Computed values

CrNi2S4 (P-1, no. 2)
functional: SevenNet-0 (machine-learned potential)
remark: not the ground state
unit cell volume: 105.3 Å³
number of atoms in the cell: 7

Cu3Au-type PdCu3
functional: r²SCANh
volume of the conventional unit cell (4 atoms): 49.68 Å³
volume per atom: 12.42 Å³

NiAl3Ge3 (P-3m1, no. 164)
functional: r2SCAN
cell volume (Z = 6): 778.7 Å³

CaAg2VO4 (P1, no. 1)
functional: r²SCAN+U
unit-cell volume: 1162 Å³
number of formula units Z: 10

MoAs (P-6m2, no. 187)
functional: r2SCAN
conventional cell volume (Z = 1): 32.28 Å³
volume per atom: 16.14 Å³

CaSrTi2O6 (P4mm, no. 99)
functional: SevenNet-0 (machine-learned potential)
conventional cell volume: 122.1 Å³
number of formula units Z: 1

CaSmCoRuSi2 (P4/nmm, no. 129)
functional: r2SCAN
volume of the conventional unit cell: 229.7 Å³
number of atoms in the cell: 12

Ag2GeTe2Se (Imm2, no. 44)
functional: r²SCAN+rVV10
cell volume (12 atoms): 345.4 Å³

Pt3Te5Se (R3, no. 146)
functional: PBE+D3(BJ)
unit cell volume (hexagonal axes): 632.7 Å³
number of formula units Z: 3

BaSr2O3 (Immm, no. 71)
functional: HSE06
cell volume: 221.5 Å³
number of atoms in the cell: 12

Zn5Se2Te3 (I-4m2, no. 119)
functional: Stillinger-Weber (force field)
volume of the unit cell: 523.1 Å³
number of formula units Z: 2

RhVO4 (I4_1md, no. 109)
functional: r2SCAN
cell volume: 242.9 Å³
number of atoms in the cell: 24

LuOsSi (Pnma)
functional: r2SCAN
unit cell volume (Z = 4): 205.3 Å³

LaRh2B2 (I4/mmm)
functional: r2SCAN
volume of the conventional unit cell (Z = 2): 153.5 Å³
volume per atom: 15.35 Å³

CuHg2AlSe4 (I-42m)
functional: PBEsol
unit cell volume (16 atoms): 396.8 Å³
volume per atom: 24.80 Å³

bcc Ta
functional: PBE
cell volume: 36.52 Å³
number of atoms in the cell: 2

Magnéli phase V4O7
functional: HSEsol
volume of the conventional unit cell: 216.0 Å³
number of atoms in the cell: 22

EuRe4B4 (P4_2/n, no. 86)
functional: PBE
unit cell volume (Z = 2): 235.8 Å³

ordered Rb1.5K0.5CaPb (Pm, no. 6)
functional: PET-OMAD-S (machine-learned potential)
unit cell volume (8 atoms): 393.9 Å³
volume per atom: 49.24 Å³

ordered AlTe0.25Se0.5S0.25 (P3m1, no. 156)
functional: PBE+D3(BJ)
volume of the unit cell (8 atoms): 200.4 Å³

Mn2BrI5 (Amm2)
functional: rev-vdW-DF2
cell volume V: 521.9 Å³
number of atoms in the cell: 16

MgEu4Pt (F-43m, no. 216)
functional: PBE+U
cell volume V: 3329 Å³
number of atoms in the cell: 96

AgCu2Zn3 (P4/mmm, no. 123)
functional: r2SCAN
conventional cell volume (6 atoms): 80.87 Å³

ZnGa2Se4 (Ama2, no. 40)
functional: PBEsol
volume of the conventional unit cell (Z = 4): 663.1 Å³

Cr2C (P-31m, no. 162)
functional: r2SCAN
cell volume: 93.87 Å³
number of formula units Z: 3
volume per atom: 10.43 Å³

In3Ga2AlN6 (P3m1, no. 156)
functional: GFN1-xTB (tight binding)
cell volume (Z = 1): 179.6 Å³

Mo2Si (I4/mcm, no. 140)
functional: vdW-DF3-opt1
cell volume: 172.5 Å³
number of atoms in the cell: 12

ScGaO3 (R32, no. 155)
functional: r2SCAN
cell volume V (hexagonal axes): 322.3 Å³
number of atoms in the cell: 30
volume per atom: 10.74 Å³

Sc2WC2 (C2/c, no. 15)
functional: N12
cell volume V (20 atoms): 268.3 Å³

Sb2NiCS2 (Cm, no. 8)
functional: HSE06
unit cell volume (12 atoms): 225.7 Å³

Pd3AuSb (C2/c, no. 15)
functional: r2SCAN
cell volume V (Z = 4): 334.4 Å³
volume per atom: 16.72 Å³

SnSi7 (Pm, no. 6)
functional: GFN1-xTB (tight binding)
volume of the unit cell: 183.7 Å³
number of formula units Z: 1